| crystal | symmetry | system | theory | remark | result |
|---|---|---|---|---|---|
| triclinic C₂₀H₂₄CoN₁₄O₄ | P1̄ | - | r2SCAN+rVV10 | - | C24 0.3 GPa; C25 10.0 GPa; C26 3.1 GPa; C34 3.7 GPa; C35 17.0 GPa; C36 -0.3 GPa |
| BaBiSe2F | P4/nmm | electrons | r2SCAN with spin–orbit coupling | The undoped crystal's own electrons and holes change the coefficient by 10 μV/K or more up to 10¹⁹ per cm³ at 600 K and up to 10¹⁹ at 900 K, and the second set's often at heavier doping and lower temperature too. Those values hang on the gap, and on giving electrons and holes the same relaxation time. r2SCAN usually makes a gap too narrow. HSE06 gives these bands a gap of 0.54 eV | maximum power factor per unit relaxation time (PF/τ) at 300 K 13 ×10¹⁰ W/(m K² s); maximum power factor per unit relaxation time (PF/τ) at 600 K 25 ×10¹⁰ W/(m K² s); maximum power factor per unit relaxation time (PF/τ) at 900 K 43 ×10¹⁰ W/(m K² s) |